Sc$_5$BiTe$_4$ (space group #71) by r²SCAN+D3(BJ) → unit-cell volume (Z = 2) 505.6 Å³, volume per atom 25.28 Å³
PbFCl-type lanthanum oxide chloride by PBE0 → unit-cell volume (Z = 2) 117.4 Å³
Hf$_2$Te (space group #194) by DFT (r2SCAN) → unit-cell volume (Z = 2) 141.1 Å³
NiAs-type IrSn (space group #194) by BEEF-vdW → unit-cell volume 80.86 Å³, number of atoms in the cell 4, volume per atom 20.22 Å³
LiYPdGe$_2$ (space group #119) by DFT (r2SCAN) → unit-cell volume 177.8 Å³, number of atoms in the cell 10, volume per atom 17.78 Å³
Cd$_3$Zn$_2$Se$_4$Te (space group #44) by hybrid DFT (HSE06) → unit-cell volume (20 atoms) 551.5 Å³
antimonyl bromide (space group #129) by r²SCAN+D3(BJ) → unit-cell volume 118.4 Å³, number of formula units Z 2
tetragonal BaTiO3 (space group P4mm) by DFT-PBEsol → unit-cell volume (Z = 1) 63.28 Å³
Gd$_2$MnFe$_3$ (space group #166) by DFT (r2SCAN) → unit-cell volume (hexagonal axes, Z = 3) 313.2 Å³, volume per atom 17.40 Å³
pyrite-type magnesium ditelluride by HSEsol → unit-cell volume 341.6 Å³, number of formula units Z 4
MgGa2Se4 (space group R-3m) by rev-vdW-DF2 → unit-cell volume (hexagonal axes) 514.0 Å³, number of formula units Z 3, volume per atom 24.48 Å³
ScMn$_6$Ge$_6$ (space group #191) by DFT-PBE → unit-cell volume (13 atoms) 184.1 Å³
PtSi$_2$O$_6$ (space group #136) by r²SCAN+rVV10 → unit-cell volume (Z = 2) 157.3 Å³, volume per atom 8.740 Å³
HfNbSi$_4$ (space group #22) by DFT-PBE → unit-cell volume 370.0 Å³, number of atoms in the cell 24
TaNbO5 (space group Pm) by PET-MAD-S 1.6+D3(BJ) (machine-learned potential) → unit-cell volume (Z = 1) 96.10 Å³
MgNiSn (space group #62) by DFT (r2SCAN) → unit-cell volume (Z = 4) 211.0 Å³
Se (space group P42/mnm) by r²SCAN+D3(BJ) → unit-cell volume 110.5 Å³, number of atoms in the cell 4
YBiIrO5 (space group P-1) by r²SCAN+rVV10 → unit-cell volume (32 atoms) 413.4 Å³
GeSnO$_4$ (space group #65) by DFT-PBEsol → unit-cell volume (12 atoms) 129.5 Å³
hcp copper (space group #194) by EAM (force field) → unit-cell volume (2 atoms) 23.95 Å³
Li$_2$H$_6$SO$_3$ (space group #38) by r²SCAN+D3(BJ) → unit-cell volume 213.2 Å³, number of atoms in the cell 24
cubic BaSnO3 (space group Pm-3m) by SevenNet-l3i5 (machine-learned potential) → unit-cell volume 73.43 Å³, number of formula units Z 1, volume per atom 14.69 Å³
Rb$_2$CaZn$_2$SeS$_3$ (space group #8) by DFT (r2SCAN) → unit-cell volume 465.4 Å³, number of atoms in the cell 18
Zn$_4$STe$_3$ (space group #121) by hybrid DFT (HSE06) → unit-cell volume 423.8 Å³, number of formula units Z 2